Simulation summary

monoclinic sodium gold silicide Na2Au2Si (C2/c)
functional: r2SCAN
absorption of a small sphere in water (400 to 700 nm): 20 μm²/μm³
absorption of a small sphere in water (700 to 1350 nm): 8.2 μm²/μm³

Ti5CN4 (Immm)
functional: r2SCAN
absorption of a small sphere in water (400 to 700 nm): 31 μm²/μm³
absorption of a small sphere in water (700 to 1350 nm): 3.9 μm²/μm³

monoclinic intermetallic YMg9Ag3 (C2/m)
functional: r2SCAN
absorption of a small sphere in water (400 to 700 nm): 16 μm²/μm³
absorption of a small sphere in water (700 to 1350 nm): 4.0 μm²/μm³

tetragonal intermetallic Ba2Mg4AgIn3 (P-4m2)
functional: r2SCAN
absorption of a small sphere in water (400 to 700 nm): 21 μm²/μm³
absorption of a small sphere in water (700 to 1350 nm): 6.4 μm²/μm³

tetragonal intermetallic Pd4Cu3Bi (P4/mmm)
functional: r2SCAN
absorption of a small sphere in water (400 to 700 nm): 19 μm²/μm³
absorption of a small sphere in water (700 to 1350 nm): 4.5 μm²/μm³

orthorhombic rubidium copper scandium selenide RbCuScSe3 (Cmcm)
functional: r2SCAN+rVV10
absorption of a small sphere in water (400 to 700 nm): 6.3 μm²/μm³
absorption of a small sphere in water (700 to 1350 nm): 16 μm²/μm³

rhombohedral cobalt gold selenide CoAuSe2 (R-3m)
functional: r2SCAN
absorption of a small sphere in water (400 to 700 nm): 12 μm²/μm³
absorption of a small sphere in water (700 to 1350 nm): 1.8 μm²/μm³

orthorhombic calcium gold antimonide CaAu3Sb2 (Immm)
functional: r2SCAN
absorption of a small sphere in water (400 to 700 nm): 16 μm²/μm³
absorption of a small sphere in water (700 to 1350 nm): 3.6 μm²/μm³

orthorhombic intermetallic Sr2Cu3Ga5 (Ibam)
functional: r2SCAN
absorption of a small sphere in water (400 to 700 nm): 25 μm²/μm³
absorption of a small sphere in water (700 to 1350 nm): 4.6 μm²/μm³

trigonal intermetallic Sc3Pd4In2 (P-3m1)
functional: r2SCAN
absorption of a small sphere in water (400 to 700 nm): 20 μm²/μm³
absorption of a small sphere in water (700 to 1350 nm): 6.4 μm²/μm³

orthorhombic lanthanum palladium platinum germanide La3Pd2Pt2Ge4 (Immm)
functional: r2SCAN
absorption of a small sphere in water (400 to 700 nm): 18 μm²/μm³
absorption of a small sphere in water (700 to 1350 nm): 8.6 μm²/μm³

monoclinic barium calcium yttrium telluride Ba2CaYTe4 (P2/m)
functional: r2SCAN+rVV10
absorption of a small sphere in water (400 to 700 nm): 2.2 μm²/μm³
absorption of a small sphere in water (700 to 1350 nm): 13 μm²/μm³